Computed values

Compound	Space group	Theory	Result
Au1 Ca1 Ga4	Cmcm, orthorhombic	r2SCAN meta-GGA	unit cell volume (Z = 4) 460.1 Å³
Se1 Sn2 Te1	Cm, monoclinic	MACE-MPA-0 (machine-learned potential)	unit cell volume (24 atoms) 732.4 Å³